tetragonal BiCsSr in P4/nmm | PBE | conventional cell volume (Z = 2): 308.3 Å³
orthorhombic AlLaO3 in Imma | PET-OMat-S (machine-learned potential) | unit cell volume (Z = 4): 222.8 Å³